Compound; Space group; Method; Remark; Result
Sc3Ge2Sb; Pmmn; r2SCAN+rVV10; -; unit cell volume (12 atoms) 251.5 Å³
Sr2CaPd4Sn3; P-4m2; r²SCAN; -; unit cell volume (Z = 1) 240.8 Å³
K4SiGeP4; I222; PET-MAD-S 1.6+D3(BJ) (machine-learned potential); -; unit cell volume (20 atoms) 540.4 Å³
ZrAuZn2; Fm-3m; GGA-PBEsol; -; "unit cell volume 257.6 Å³; number of formula units Z 4"
HfZr5Al3N3; Cm; HSEsol; -; "unit cell volume (Z = 2) 381.4 Å³; volume per atom 15.89 Å³"
NaTb(SO4)2·H2O; P3121; r²SCAN; -; unit cell volume (Z = 3) 515.2 Å³
Yb2Pd3Ge5; Ibam; r²SCAN; -; "unit cell volume 740.4 Å³; number of atoms in the cell 40"
Nb2TaRh; P4/mmm; GGA-PBEsol; -; unit cell volume (4 atoms) 66.38 Å³
SrCaRu2O6; C2/m; HSE; -; unit cell volume (40 atoms) 458.2 Å³
RuNbO4; P21/c; SevenNet-0 (machine-learned potential); -; "unit cell volume 127.2 Å³; number of atoms in the cell 12"
HfHO; P-4m2; r2SCAN+rVV10; -; "unit cell volume (36 atoms) 352.8 Å³; volume per atom 9.800 Å³"
Li4Au2CdGe; P-4m2; r²SCAN; -; "unit cell volume (Z = 1) 126.0 Å³; volume per atom 15.75 Å³"
Tl2V2O7; Fd-3m; r2SCAN+rVV10; -; "unit cell volume (88 atoms) 1026 Å³; volume per atom 11.66 Å³"
dhcp palladium; -; r²SCAN; -; "unit cell volume 59.79 Å³; number of atoms in the cell 4; volume per atom 14.95 Å³"
C10H8As3O6Ta; C2; HSE06+D3; -; "unit cell volume 782.2 Å³; number of atoms in the cell 56"
yttrium trifluoride (YF3); P-3c1; SevenNet-l3i5 (machine-learned potential); -; unit cell volume (Z = 6) 286.9 Å³
Lu2FeO4; I41/amd; r2SCAN+U; -; "unit cell volume 383.3 Å³; number of formula units Z 4"
VTe2; P-6m2; r2SCAN+rVV10; -; "unit cell volume 244.0 Å³; number of atoms in the cell 9"
Ba2HfZrAu4Ga4; Imm2; HSE; -; "unit cell volume 554.0 Å³; number of formula units Z 2"
Ni3AgCu2Bi2; Pmm2; revPBE; -; "unit cell volume 131.8 Å³; number of formula units Z 1; volume per atom 16.48 Å³"
SmMg3Bi; P4/nmm; r²SCAN; -; unit cell volume (10 atoms) 256.2 Å³
Ir2RhP3I5Cl; Cm; HSE06+D3(BJ); -; unit cell volume (Z = 2) 567.0 Å³
CdB4Sn; Pmmm; GGA-PBEsol; -; "unit cell volume 68.40 Å³; number of formula units Z 1"
CdAl3N; Pm-3m; HISS; -; "unit cell volume (Z = 1) 69.35 Å³; volume per atom 13.87 Å³"
Cd2AsSe4F; P1; r2SCAN+rVV10; -; "unit cell volume 419.8 Å³; number of formula units Z 2"
BaSrHf2O6; P4/mmm; MACE-MPA-0+D3(BJ) (machine-learned potential); -; "unit cell volume 143.0 Å³; number of atoms in the cell 10; volume per atom 14.30 Å³"
YSc2In3N6; Imm2; GGA-PBEsol; -; "unit cell volume 596.7 Å³; number of atoms in the cell 48"
In4PAs3; Cm; GFN1-xTB (tight binding); -; "unit cell volume 885.1 Å³; number of formula units Z 4; volume per atom 27.66 Å³"
W; Im-3m; r²SCAN; -; unit cell volume (2 atoms) 31.81 Å³
Cu6S2HCl; C2; PET-OMat-S (machine-learned potential); -; unit cell volume (20 atoms) 287.3 Å³
Mn2FeNi3; Pmmm; MEAM (force field); doubtful: it relaxed to a cell whose proportions differ from the given one's by over 8%; "unit cell volume 69.80 Å³; number of atoms in the cell 6; volume per atom 11.63 Å³"
Fe4Ni2AlGa; P-4m2; r²SCAN; -; "unit cell volume 93.25 Å³; number of formula units Z 1"